First-principles data

Crystal; Symmetry; Functional; Result
Hf3N8Sc4Zr; No. 166; r2SCAN; unit cell volume (hexagonal axes, 48 atoms) 553.4 Å³
Ge2SrZn; No. 63; r²SCAN+rVV10; "unit cell volume 348.2 Å³; number of formula units Z 4; volume per atom 21.76 Å³"
Ir2PtZn4; No. 65; r2SCAN; conventional cell volume (Z = 2) 209.9 Å³
AlCo8Ta2Ti; No. 156; EAM (force field); cell volume V (Z = 1) 156.9 Å³